Simulation summary

We ran r²SCAN+rVV10 on C8H15ClFNO4 [P-1] and found that its formation energy from the elements is -0.52 eV atom⁻¹.
When HfTa2CN2 [Immm, orthorhombic] is calculated with DFT-HSE06 (remark: doubtful: it includes the strain energy of another functional's geometry), the formation energy from the elements is -1.14 eV atom⁻¹.
When Mg8SeSTe6 [Pm, monoclinic] is calculated with DFT-HSE06, the formation energy from the elements is -1.14 eV atom⁻¹.
We ran WC on MgCu5 [P6/mmm, hexagonal] and found that its formation energy from the elements is -0.02 eV atom⁻¹.